## Zr3PbO (#63)
r2SCAN meta-GGA results
absorptive part of the interband relative permittivity at 0.5 eV: 59
absorptive part of the interband relative permittivity at 0.75 eV: 41
absorptive part of the interband relative permittivity at 1 eV: 31
absorptive part of the interband relative permittivity at 1.25 eV: 28
absorptive part of the interband relative permittivity at 1.5 eV: 23
absorptive part of the interband relative permittivity at 2 eV: 19

## NbBr5 (#2)
r²SCAN+rVV10 results
phonon free energy at 50 K: 21 meV atom⁻¹
phonon free energy at 100 K: 14 meV atom⁻¹
phonon free energy at 200 K: -15 meV atom⁻¹
phonon free energy at 298 K: -56 meV atom⁻¹
phonon free energy at 600 K: -223 meV atom⁻¹
phonon free energy at 1000 K: -504 meV atom⁻¹